* Y15CoO16(O2)8 (Cm): HSE06 calculated band gap 2.80 eV
* dmitryivanovite (calcium monoaluminate): r2SCAN per cent change in a-axis length for a unit-cell volume change of 1 per cent 0.53, Δb/b (%) per 1% ΔV/V 0.31, linear strain along c (%) per 1% increase in volume 0.16
* Lu2NiMnO6 (P21/c), at 300 K: r2SCAN+U lattice thermal conductivity along the a axis 6.5 W/mK, κL along b 6.8 W/mK, κL,c 6.0 W/mK
* Nb2Co2Au (P4/mbm): r2SCAN real part ε1 of the complex permittivity for 633 nm light 13, ε2 at 633 nm 26
* Cs9InO4 (I4/mcm): r2SCAN+rVV10 volumetric mass density 2.91 g/cm3
* C14H18Cl2CrN2 (P-1): r2SCAN+rVV10 calculated direct band gap 2.45 eV
* NbVO5 (Pmn2_1): MACE-MPA-0+D3(BJ) (machine-learned potential) V/N 13.5 A^3/atom
* A15 Nb3Ir: PBEsol ΔHf -0.42 eV per atom
* Ba2RhTiO6 (Fm-3m): HSE06 largest sphere-integrated Rh moment magnitude 0.46 μ_B
* Ba3Lu4O9 (R32): r2SCAN rms atomic displacement of barium per Cartesian direction at 0 K 0.043 Å, rms atomic displacement of lutetium per Cartesian direction at 0 K 0.029 Å, rms atomic displacement of oxygen per Cartesian direction at 0 K 0.064 Å
* NaCo(SO4)F·2H2O (P2_1/m): r2SCAN+U and HSE06 εs 6.8
* HfZrPd4Ga2 (P-6m2): r2SCAN unscreened intraband plasma energy 4.61 eV, minimum Drude plasma frequency over polarization directions 3.42 eV, lowest bulk plasmon energy 14.00 eV, solar-weighted absorptance of an optically thick sample 48 %, T_lum (film thickness 10 nm) 35 %, width of the energy range where the principal components of Re ε differ in sign 0.00 eV
* CaAuAl4 (Cmcm): r2SCAN stiffness coefficient c11 145 GPa, stiffness coefficient c12 37.7 GPa, stiffness coefficient c13 62.9 GPa, stiffness coefficient c22 186 GPa, stiffness coefficient c23 40.8 GPa, stiffness coefficient c33 115 GPa
* Rb2BeSiTe4 (Fddd): r2SCAN+rVV10 avg. Bader charge (Rb) 0.82 e, avg. Bader charge (Be) 1.54 e, avg. Bader charge (Si) 1.04 e, avg. Bader charge (Te) -1.06 e
* CaMgGeO4 (Pnma): r2SCAN specific isochoric heat capacity cv at T = 298 K 0.649 J/g·K
* Rb2SrThS4 (P2/m): r2SCAN+rVV10 hull distance 1 meV/atom, cohesive energy (E_coh) 4.87 eV per atom, volumetric mass density 4.27 g/cm3, formation energy with SOC -2.086 eV per atom
* Zr2PS (R3m): r2SCAN volumetric mass density 5.53 g/cm3, formation energy ΔEcp relative to the most competing phases 100 meV/atom, cohesive energy (E_coh) 6.04 eV per atom, Fermi-level density of states 0.68 per eV per atom
* I4_1/amd Sn(101)/P6_3/mmc TiSe(10-10) junction, coincidence cell 2: r2SCAN+rVV10 work of separation 0.951 J m-2, shortest interatomic distance across the interface 2.75 Å, Φ(Sn) − Φ(TiSe) 0.497 eV
* Fm-3m PbSe(100)/P6_3/mmc Sc2O2S(0001) heterostructure: r2SCAN+rVV10 with HSE06 band edges valence-band offset (PbSe minus Sc2O2S) 1.44 eV
* Ti3Ga/InP(110) Schottky junction: r2SCAN interfacial energy σ -0.17 J m-2
* La12Co5Sn (Immm): r2SCAN d ln μ/d ln V of the magnetic moment μ 2.41, bulk modulus B 43.3 GPa
* ML antimonene supported on As(01-12): r2SCAN+rVV10 with HSE06 band edges (remark: this method failed a lab check: a barrier's change between two contacts, against spectra) φBn 0.792 eV, φBp 0.677 eV
* La2Ni2Ge2C (C2/m): r2SCAN stiffness coefficient c44 37.1 GPa, stiffness coefficient c55 35.5 GPa, stiffness coefficient c66 54.4 GPa, stiffness coefficient c15 -27.4 GPa, stiffness coefficient c25 -0.2 GPa, stiffness coefficient c35 -10.8 GPa
* NaIn2WF8 (C2/m): r2SCAN+U shifted to the HSE06 gap calculated energy difference ΔE (absorption onset minus band gap) 0.12 eV, photon energy at which the direct absorption coefficient reaches 10 μm⁻¹ 1.03 eV, direct optical absorption coefficient α at λ = 589 nm 0.029 per μm, ideal PCE at 0.5 μm absorber thickness (direct transitions only) 20.7 %
* Fe2Pd3 (Cmcm): r2SCAN bulk modulus B 172 GPa
* LiZrPdTl (F-43m): r2SCAN energy separation ΔE to the next valence band 0.00 eV
* alpha-Al2O3 (R-3c), Al vacancy: PBE0 (remark: v_Al(+3) can rearrange into a lower defect; the host may rearrange around v_Al(+3); v_Al(+2) can rearrange into a lower defect; the host may rearrange around v_Al(+2); v_Al can rearrange into a lower defect) transition level ε(2+/3+) measured from the VBM 0.39 eV
* WMoNiB2 (Imm2): r2SCAN worst-axis resistivity scaling figure of merit ρ0 × λ 19.3 ×10⁻¹⁶ Ω m²
* B3N2P (Imm2), (100)-plane biaxial strain: +2.4%: PBEsol lowest zone-center optical phonon frequency (negative if imaginary) 361.2 cm^-1
* Mg2ZnTe3 (Cc): r2SCAN+rVV10 and r2SCAN maximum longitudinal piezoelectric coefficient e33* 0.11 C/m2, maximum longitudinal piezoelectric strain coefficient 2.4 pC/N, maximum shear piezoelectric response d_shear 4.3 pC/N, magnitude of dh 0.1 pC/N, maximum longitudinal piezoelectric voltage coefficient 32.8 mV m/N, largest squared thickness coupling factor 0.2 %
* magnesium manganese(III) oxide (Cc): r2SCAN+U conduction-band effective mass 2.40 mₑ
* AgSbTe (Pnma): r2SCAN+rVV10 shear modulus G 9 GPa, Young's modulus of elasticity 26 GPa